According to DFT-PBEsol, In6AlSb7 in R3m has a unit cell volume (hexagonal axes, 42 atoms) of 1421 Å³.
According to DFT-PBEsol, LiTi4N5 in #87 has a cell volume V of 181.2 Å³, a number of atoms in the cell of 20 and a volume per atom of 9.060 Å³.
According to HSEsol, NaAlPo2 in #140 has a unit cell volume of 485.8 Å³ and a number of formula units Z of 4.
At the MACE-MPA-0 (machine-learned potential) level, Sr2Ge3Al in #187 shows a cell volume V of 157.1 Å³ and a number of formula units Z of 1.